Computed values

- K₆ZnBi₅ intermetallic (Pmmn), (001) facet, K termination above 2 Bi and 2 K: r2SCAN+rVV10 surface energy 0.30 J/m²
- hafnium osmium silicide HfOsSi (Ima2), (121) facet: DFT-r2SCAN surface energy 2.62 J/m²
- iron cobalt silicide Fe₃Co₄Si (I4/mmm), (101) facet: DFT-r2SCAN surface energy 2.75 J/m²
- cobalt gallium selenide CoGa₂Se₄ (P3̄m1), (0001) facet: r2SCAN+rVV10 surface energy 0.14 J/m²
- (081)-oriented Fe₂Al₂SiB₆ surface (Cmmm): DFT-PBEsol surface energy 1.63 J/m²
- (110)-oriented β-LiAl surface, LiAl termination above LiAl: DFT-r2SCAN surface energy 0.81 J/m²
- barium chromium oxide BaCrO₄ (Cmcm), (001) facet, 15.9 Å thick film: PET-MAD-S 1.6 (machine-learned potential) surface energy 0.29 J/m²
- (111)-oriented chalcopyrite CuInTe₂ surface: DFT-r2SCAN (remark: may be polar) surface energy 0.43 J/m²
- (CO₂)(SO₂F₂) (P4̄2₁m), (112) facet: r2SCAN+rVV10 surface energy 0.12 J/m²
- (001)-oriented C₁₂H₂₂CaO₁₄ surface (C2), H termination above O: r2SCAN+rVV10 surface energy 0.17 J/m²
- zirconium titanium silicide ZrTiSi (P4/nmm), (100) facet, 3.8 Å thick film: WC (remark: doubtful: it includes the strain energy of another functional's geometry) surface energy 2.38 J/m²
- Sc₅Pd₄Zn intermetallic (P4/mmm), (110) facet, 9.2 Å thick film: DFT-r2SCAN surface energy 1.31 J/m²
- (110)-oriented spinel ZnAl₂Se₄ surface, a half-occupied layer of Se termination above a half-occupied layer of Al, a half-occupied layer of Se and ZnAlSe₂: DFT-r2SCAN surface energy 0.66 J/m²
- BaPdP (P-6m2), (11-20) surface, 8.3 Å film: optB88-vdW (remark: doubtful: it includes the strain energy of another functional's geometry) surface energy 0.93 J/m²
- (001)-oriented C₁₈H₁₀O₃NSF₅ surface (P2₁): r2SCAN+rVV10 surface energy 0.09 J/m²
- zirconium oxide Zr₃O₂ (R3̄c), (101̄0) facet: DFT-PBEsol surface energy 1.95 J/m²
- (010)-oriented BaLaNO surface (Pca2₁), 8.6 Å thick film: DFT-r2SCAN surface energy 0.44 J/m²
- Nb₆IrGa intermetallic (Pm3̄), (110) facet: DFT-r2SCAN surface energy 2.70 J/m²
- Nb₆RhPd intermetallic (P4/mmm), (112) facet: DFT-r2SCAN surface energy 2.24 J/m²
- (110)-oriented Cu₂SiS₃ surface (Cmc2₁), CuSiS₂ termination above Cu₂S₂: DFT-r2SCAN surface energy 0.46 J/m²
- palladium sulfide Pd₃S (Cmcm), (001) facet: r2SCAN+rVV10 surface energy 1.34 J/m²
- (101̄0)-oriented Ti₂SnC MAX phase surface: DFT-r2SCAN surface energy 1.56 J/m²
- lanthanum actinium aluminum oxide LaAcAl₂O₆ (P4/mmm), (100) facet: DFT-r2SCAN surface energy 1.69 J/m²
- tantalum cobalt phosphide TaCoP (Pnma), (012) facet: DFT-r2SCAN surface energy 2.28 J/m²
- (011)-oriented Mg₃(BO₃)₂ surface (Pnnm): DFT-r2SCAN surface energy 0.92 J/m²
- Sc3WRu4 (R-3m), (01-18) surface: DFT-r2SCAN surface energy 2.42 J/m²
- (103)-oriented Y₃SiTe₂ surface (Immm): r2SCAN+rVV10 surface energy 0.77 J/m²
- scandium sulfide Sc₃S₄ (C2/m), (001) facet, S termination above Sc: DFT-r2SCAN surface energy 0.57 J/m²
- (110)-oriented fluorite-type CoSi₂ surface, CoSi₂ termination above CoSi₂: DFT-r2SCAN surface energy 1.94 J/m²
- vanadium chromium boride VCr₃B₈ (Pm), (101̄) facet, without spin polarization: DFT-PBEsol surface energy 2.90 J/m²
- (010)-oriented Ag₂AsS₃ surface (Imm2), 17.1 Å thick film: DFT-r2SCAN (remark: doubtful) surface energy 0.26 J/m²
- NiAl₅ intermetallic (P3̄m1), (112̄0) facet, 7.0 Å thick film: MEAM (force field) surface energy 1.06 J/m²